Simulation summary

Crystal & Symmetry & Case & Method & Remark & Magnetic moment per atom [μB/atom] \\
\hline
S7 Se1 Sn2 V2 & P3m1, No. 156 & at 1 gigapascals & DFT (LDA) & - & 0.17 \\
CoPtNi4 & Pm & - & DFT-PBEsol & - & 0.76 \\
C4 Ca3 Mn1 & C2/m, No. 12 & - & HSEsol & - & 0.33 \\
cobaltous sulfide & P4/m, No. 83 & - & DFT (r2SCAN) & - & 0.00 \\
In1 Pd6 Zn3 & P2_1/m, No. 11 & - & DFT (r2SCAN) & - & 0.00 \\
Co2 Fe5 Ni5 & C2/m, No. 12 & applied [010]–[001] shear of +1.12% & HSEsol & - & 1.88 \\
Li5 Rh4 Sc4 Sn5 Ti1 Tl1 & I-4, No. 82 & - & DFT (r2SCAN) & - & 0.00 \\
Mn4 Si1 Sn3 Y2 & Amm2, No. 38 & - & DFT (r2SCAN) & not the ground state & 1.53 \\
Eu1 Rh1 Si3 & I4mm, No. 107 & (100) face, 8.3 Å thick film & DFT (r2SCAN) & - & 1.36 \\
Ba4 Fe1 O12 Re2 & C2/m, No. 12 & - & r²SCAN+U & - & 0.00 \\
Cr1 H6 Li3 & C2/m, No. 12 & - & PBEsol+SOC & - & 0.30 \\
Au2 Ca3 Ge3 & Cmcm, No. 63 & - & DFT (r2SCAN) & - & 0.00 \\